DFT results

Compound & Symmetry & Case & Functional & r2SCAN superconducting transition temperature from isotropic Eliashberg theory including any spin-orbit correction [K] \\
\hline
Ti5Si3 & P63/mcm & spin-orbit: if heavy & isotropic Eliashberg theory in r²SCAN & 0.0 \\
Li2Nb5Pd & P4/nmm & spin-orbit: if heavy & isotropic Eliashberg theory in r²SCAN & 8.9 \\